Calculations on the inverse perovskite Ti$_{3}$InC(100) surface with r²SCAN yield an E$_{ads}$(H) from r2SCAN of -0.901 eV.
With r²SCAN, we obtain for the (11-21) surface of ZrTa2B6 (P6/mmm) an E$_{ads}$(H) from r2SCAN of -0.59 eV, a *OH adsorption energy ΔE from r2SCAN of -1.038 eV and a r2SCAN adsorption energy of H relative to that of OH of 0.44 eV.
Calculations on BaCuSb (P6$_{3}$/mmc) with r²SCAN (remark: −0.40 eV on another face) yield an E$_{ads}$(H) from r2SCAN of -0.719 eV.